First-principles data

At the DFT (r2SCAN) level, V2N in P-3m1 shows a unit-cell volume of 31.29 Å³ and a number of formula units Z of 1.

At the PET-OMat-S (machine-learned potential) level, Cs2PtC2 in P-3m1 shows a unit-cell volume (5 atoms) of 150.0 Å³.

At the r2SCANh level, CrSiTeO8 in C222_1, orthorhombic shows a unit-cell volume (44 atoms) of 697.8 Å³.

According to DFT (r2SCAN), PbSnO4 in Cmmm, orthorhombic has a unit-cell volume of 156.7 Å³, a number of formula units Z of 2 and a volume per atom of 13.06 Å³.

According to r2SCAN+U, pyrochlore bismuth pyrotitanate has a unit-cell volume of 1103 Å³, a number of atoms in the cell of 88 and a volume per atom of 12.53 Å³.

At the DFT (LDA) level, MgSc3N in Pm-3m, cubic shows a unit-cell volume (Z = 1) of 86.53 Å³ and a volume per atom of 17.31 Å³.

According to r2SCAN+rVV10, stibnite antimony trisulfide has a unit-cell volume of 493.7 Å³ and a number of formula units Z of 4.

According to r2SCAN+rVV10, Ba8AsN2 in C2/m has a unit-cell volume of 1168 Å³, a number of formula units Z of 2 and a volume per atom of 53.09 Å³.

At the DFT (r2SCAN) level, Na3Cu2GaO6 in C2/m shows a unit-cell volume of 259.2 Å³ and a number of atoms in the cell of 24.

At the Stillinger-Weber (force field) level, Zn2SSe in P3m1, trigonal shows a unit-cell volume of 256.3 Å³ and a number of formula units Z of 3.

At the SOGGA level, Ca2MgZnN in P4/mmm, tetragonal shows a unit-cell volume of 99.77 Å³ and a number of atoms in the cell of 5.

According to DFT (LDA), silver hexafluorotitanate in P-31m, trigonal has a unit-cell volume of 121.6 Å³ and a number of formula units Z of 1.

According to DFT (r2SCAN), CdTl4Sb4S in R3m has a unit-cell volume (hexagonal axes, 30 atoms) of 1055 Å³.

At the DFT (r2SCAN) level, PbSi2 in P3m1, trigonal shows a unit-cell volume (12 atoms) of 313.3 Å³.

At the HISS level, AgAuIn2Se4 in I-4, tetragonal shows a unit-cell volume (Z = 2) of 439.8 Å³.

At the PBEsol, at 300 K with vibrations, on the crystal relaxed again in that level, spinel tin nitride in Fd-3m, cubic shows a unit-cell volume (56 atoms) of 745.9 Å³ and a volume per atom of 13.32 Å³.